DFT results

Q: What does r2SCAN give for In7GaAs4P4 (Pm)?
A: The volume of the unit cell is 421.5 Å³ and the number of atoms in the cell is 16.

Q: What does r2SCAN give for Cu<sub>2</sub>Ti<sub>3</sub>O (P4<sub>1</sub>32, no. 213)?
A: The unit cell volume (24 atoms) is 301.4 Å³ and the volume per atom is 12.56 Å³.

Q: What does PET-OMat-S (machine-learned potential) give for SnSiC2 (Cm)?
A: The volume of the unit cell is 324.4 Å³ and the number of formula units Z is 6.

Task: estimate the SevenNet-l3i5 (machine-learned potential) result for Cu3Au-type Au<sub>3</sub>Li.
Answer: unit cell volume 67.65 Å³, number of formula units Z 1 and volume per atom 16.91 Å³

Task: estimate the r2SCAN result for Sc<sub>2</sub>S<sub>3</sub> (R-3, no. 148).
Answer: cell volume (hexagonal axes, Z = 6) 652.4 Å³ and volume per atom 21.75 Å³

Q: What does PBE+D3(BJ) give for SrPbGe<sub>2</sub>O<sub>6</sub> (P4/mmm, no. 123)?
A: The volume of the unit cell (10 atoms) is 116.8 Å³ and the volume per atom is 11.68 Å³.

Task: estimate the r2SCAN+D3 result for zinc-blende CdS.
Answer: volume of the conventional unit cell 200.1 Å³ and number of atoms in the cell 8

Q: What does r2SCAN give for SnTiCo<sub>2</sub>O<sub>6</sub> (R3, no. 146)?
A: The unit cell volume (hexagonal axes) is 323.8 Å³ and the number of atoms in the cell is 30.

Q: What does PET-OMAD-S (machine-learned potential) give for Al<sub>8</sub>P<sub>3</sub>As<sub>5</sub> (R3m, no. 160)?
A: The cell volume (hexagonal axes) is 1053 Å³, the number of formula units Z is 3 and the volume per atom is 21.94 Å³.

Task: estimate the r2SCAN result for SnSiS4 (I-4).
Answer: volume of the conventional unit cell 306.4 Å³ and number of formula units Z 2

Task: estimate the r2SCAN result for Rh<sub>14</sub>MnMg (P4/mmm, no. 123).
Answer: unit cell volume (16 atoms) 221.4 Å³

Task: estimate the LDA result for InGaAsSb (C2/m, no. 12).
Answer: unit cell volume 176.4 Å³, number of atoms in the cell 8 and volume per atom 22.05 Å³

Q: What does r2SCAN give for Cu<sub>2</sub>TlCsBr<sub>4</sub> (I222, no. 23)?
A: The cell volume is 557.8 Å³ and the number of formula units Z is 2.

Task: estimate the LDA result for Cu<sub>3</sub>CrAs<sub>2</sub> (P-4m2, no. 115) (remark: doubtful).
Answer: unit-cell volume (6 atoms) 79.14 Å³

Q: What does r2SCAN give for Mn<sub>2</sub>BaAs<sub>2</sub> (I4/mmm, no. 139)?
A: The volume of the unit cell is 233.7 Å³ and the number of atoms in the cell is 10.

Q: What does r2SCAN+rVV10 give for Ca5As3 (P63/mcm)?
A: The unit-cell volume (16 atoms) is 416.5 Å³.